| compound | functional | unit-cell volume [Å³] | number of atoms in the cell | volume per atom [Å³] |
|---|---|---|---|---|
| Cu3Au-type Ag3Au | EAM (force field) | 67.25 | 4 | 16.81 |